First-principles data

Ca$_2$IrO$_4$ (space group Pbca)
functional: PBEsol+U
highest polar longitudinal frequency: 666 cm-1

YZnSn (space group P6$_3$/mmc), hole carriers
functional: HSE06+SOC
Seebeck coefficient at 600 K (doping 1e+18 per cm³): -20 μV/K
Seebeck coefficient at 600 K (doping 1e+19 per cm³): -20 μV/K
Seebeck coefficient at 600 K (doping 1e+20 per cm³): -19 μV/K
Seebeck coefficient at 600 K (doping 1e+21 per cm³): -6 μV/K

TaSbO$_5$ (space group C2/c), calculated at 300 K
functional: r²SCAN
median speed (heat carriers along the best direction): 4.8 km/s
median lifetime (heat carriers along the best direction): 3.0 ps

W2MoTe4S2 (space group P3m1)
functional: r2SCAN+rVV10
volume: 23.5 Å³/atom